Calculated properties

MACE-MPA-0 (machine-learned potential) predicts that MgZn₄Se₂Te₃ [No. 160] has a formation energy of -0.6 eV/atom.
r²SCAN predicts that MgScZrN3 [R3m] has a formation energy of -1.7 eV/atom.
r²SCAN predicts that Rh3V2O10 [P42/mnm] has a formation energy of -1.6 eV/atom.
r²SCAN predicts that In₅Ga₂Sn₂ [No. 12] has a formation energy of 0.1 eV/atom.
r²SCAN predicts that Lu₄MnS₇ [No. 8] has a formation energy of -2.1 eV/atom.
r²SCAN gives SrCu₂SiP [No. 107] a formation energy of -0.6 eV/atom.
r²SCAN gives YRhCuAu [No. 47] a formation energy of -0.6 eV/atom.
r2SCAN+rVV10 gives NaTl₂PaTe₄ [No. 10] a formation energy of -0.8 eV/atom.
r²SCAN gives a disordered solid solution of Cu₀.₄₉₂Au₀.₅₀₈ [No. 225] a formation energy of 0.0 eV/atom.
r²SCAN predicts that In₂Ga₃Sb₅ [No. 44] has a formation energy of -0.2 eV/atom.
r2SCAN+rVV10 gives Ba₂CdCl₆ [No. 14] a formation energy of -2.5 eV/atom.
r2SCAN+D4 gives Al4SbAs3 [P21] a formation energy of -0.3 eV/atom.
r²SCAN gives Cs₃Rb₃Au₄I₂ [No. 12] a formation energy of -0.8 eV/atom.
LDA predicts that Nb₂Co₄Al₃ [No. 164] (remark: doubtful) has a formation energy of -0.4 eV/atom.
LDA predicts that RhAuSn₂ [No. 164] has a formation energy of -0.4 eV/atom.
r²SCAN predicts that TmAcWO6 [P312] has a formation energy of -3.3 eV/atom.